Computed values

Q: What does DFT (r2SCAN) give for the potassium silver fluoride K3Ag2F7 (Ccce)?
A: The energy above hull (E_hull) is 15 meV atom⁻¹, the cohesive energy Ec is 3.39 eV atom⁻¹, the DOS at the Fermi level is 0.23 per eV per atom, the band value of the electronic specific heat coefficient is 6.5 mJ/(mol K²) and the calculated density is 3.82 g/cm3.